hexagonal ZrHf2B6 [P6/mmm] / r²SCAN / Drude plasma energy ħΩ_p 4.61 eV / Fermi-surface rms average of vF 9.74 ×10⁵ m/s / figure of merit ρ0λ 23.0 ×10⁻¹⁶ Ω m² / ωp,min 4.56 eV / largest principal value of ωp 4.63 eV / resistivity × MFP along the best axis 22.7 ×10⁻¹⁶ Ω m²